crystal & space group & method & Raman shift of the strongest line [cm⁻¹] & strongest Raman peak area as % of total spectral area & Raman efficiency dS/dΩ of the most intense line [×10⁻⁹ per cm per sr] & combined scattering efficiency of all Raman-active modes [×10⁻⁹ per cm per sr] & isotropic average of the electronic dielectric tensor \\
\hline
La4Ba3O9 & R3 & r2SCAN & 287 & 20 & 100 & 510 & 3.96 \\
BeZnGe2N4 & I-4 & r2SCAN & 600 & 41 & 290 & 710 & 5.29 \\
BaSiF6 & R-3m & r2SCAN & 666 & 49 & 18 & 37 & 2.16 \\
In2Te2S & Imm2 & r2SCAN+rVV10 and r2SCAN & 125 & 43 & 12000 & 28000 & 7.79 \\